{"compound": "NbCo5", "space_group": "Cmmm", "method": "GGA-PBEsol", "unit-cell volume [Å³]": 135.2, "number of atoms in the cell": 12}
{"compound": "strontium selenogallate", "space_group": "Ama2", "method": "r²SCAN+D3", "volume of the conventional unit cell [Å³]": 746.2, "number of formula units Z": 4}
{"compound": "γ′-TiCo3", "method": "GGA-PBEsol", "remark": "doubtful: the cell isn't fully relaxed", "cell volume (Z = 1) [Å³]": 44.56, "volume per atom [Å³]": 11.14}
{"compound": "BaCd2", "space_group": "Imma", "method": "MACE-MPA-0 (machine-learned potential)", "volume of the conventional unit cell [Å³]": 396.8, "number of formula units Z": 4}
{"compound": "Y3BiSe4", "space_group": "Pm-3m", "method": "MACE-MPA-0 (machine-learned potential)", "volume of the unit cell (Z = 1) [Å³]": 204.1}
{"compound": "ordered Ta0.25Nb0.75Mo", "space_group": "Pmmm", "method": "HISS", "conventional cell volume [Å³]": 131.1, "number of atoms in the cell": 8}
{"compound": "CuAlSiSe4", "space_group": "I-4", "method": "r²SCAN+rVV10", "unit-cell volume [Å³]": 319.3, "number of formula units Z": 2, "volume per atom [Å³]": 22.81}
{"compound": "CaPtGeSi2", "space_group": "I4mm", "method": "vdW-DF3-opt2", "cell volume [Å³]": 184.4, "number of atoms in the cell": 10}
{"compound": "TaWMo2S8", "space_group": "P3m1", "method": "r²SCAN+D3(BJ)", "unit cell volume (Z = 1) [Å³]": 219.4}
{"compound": "Ag2HgGeSe3Te", "space_group": "Cm", "method": "GGA-PBEsol", "cell volume V (Z = 2) [Å³]": 433.4, "volume per atom [Å³]": 27.08}
{"compound": "Ti7Ta2", "space_group": "P-62m", "method": "r²SCAN", "unit cell volume [Å³]": 156.3, "number of formula units Z": 1, "volume per atom [Å³]": 17.37}
{"compound": "Al2B4N3P3", "space_group": "C222", "method": "LDA", "conventional cell volume (24 atoms) [Å³]": 238.1}
{"compound": "Ag3Ti2F14", "space_group": "P-1", "method": "r²SCAN+U", "cell volume (Z = 1) [Å³]": 323.4}
{"compound": "Ti2Pt2NiCuZn2", "space_group": "P-4m2", "method": "vdW-DF3-opt1", "unit cell volume (8 atoms) [Å³]": 110.2}
{"compound": "SC16 gallium arsenide", "space_group": "Pa-3", "method": "PBEsol+D3(BJ)", "unit cell volume [Å³]": 328.8, "number of formula units Z": 8}
{"compound": "SiGe", "space_group": "P-6m2", "method": "GGA-PBE", "unit cell volume [Å³]": 175.9, "number of formula units Z": 4, "volume per atom [Å³]": 21.99}
{"compound": "YPt2Cu", "space_group": "P4/mmm", "method": "MS2", "volume of the unit cell (Z = 1) [Å³]": 65.42}
{"compound": "ordered CuTe0.5Se0.5", "space_group": "P-6m2", "method": "MACE-MPA-0 (machine-learned potential)", "remark": "doubtful: it relaxed to a cell whose proportions differ from the given one's by over 8%", "unit cell volume [Å³]": 76.68, "number of atoms in the cell": 4}
{"compound": "FeNi2Se4", "space_group": "C2/m", "method": "r²SCAN", "remark": "doubtful", "unit-cell volume (14 atoms) [Å³]": 249.8}
{"compound": "Li4Ca2MgSi2N6", "space_group": "C2/m", "method": "r²SCAN", "cell volume V [Å³]": 320.4, "number of formula units Z": 2, "volume per atom [Å³]": 10.68}
{"compound": "Sc6Mn2Ag", "space_group": "Immm", "method": "r²SCAN", "volume of the conventional unit cell [Å³]": 767.9, "number of atoms in the cell": 36}
{"compound": "TiAgZnCd", "space_group": "P4mm", "method": "HSE06", "unit cell volume [Å³]": 69.20, "number of atoms in the cell": 4, "volume per atom [Å³]": 17.30}
{"compound": "Ga3Al2Sb5", "space_group": "I-4m2", "method": "PET-OMat-S (machine-learned potential)", "conventional cell volume [Å³]": 602.3, "number of formula units Z": 2}
{"compound": "KAg2SbTe4", "space_group": "I-42m", "method": "GGA-PBEsol", "unit cell volume [Å³]": 561.8, "number of formula units Z": 2, "volume per atom [Å³]": 35.11}
{"compound": "rock-salt KCl", "space_group": "Fm-3m", "method": "r²SCAN+rVV10", "cell volume (8 atoms) [Å³]": 242.4, "volume per atom [Å³]": 30.30}
{"compound": "sinoite (disilicon dinitride oxide)", "method": "GGA-PBE", "unit cell volume (20 atoms) [Å³]": 245.6}
{"compound": "Sn3PbTe4", "space_group": "Pm-3m", "method": "GGA-PBEsol", "cell volume [Å³]": 252.8, "number of formula units Z": 1}
{"compound": "Ce2CoNi3", "space_group": "R-3m", "method": "GGA-PBE", "unit cell volume (hexagonal axes, 18 atoms) [Å³]": 275.8}
{"compound": "Cr2Nb2C3Si", "space_group": "P3m1", "method": "SevenNet-0 (machine-learned potential)", "unit cell volume [Å³]": 179.9, "number of atoms in the cell": 16}
{"compound": "Zn2Cd3SSe2Te2", "space_group": "Cm", "method": "Stillinger-Weber (force field)", "volume of the unit cell [Å³]": 544.1, "number of formula units Z": 2, "volume per atom [Å³]": 27.20}
{"compound": "HfWAlC", "space_group": "P-6m2", "method": "r²SCAN", "unit cell volume (8 atoms) [Å³]": 116.8}
{"compound": "TiSiTe4", "space_group": "Cmc21", "method": "r²SCAN+rVV10", "unit cell volume (24 atoms) [Å³]": 664.8}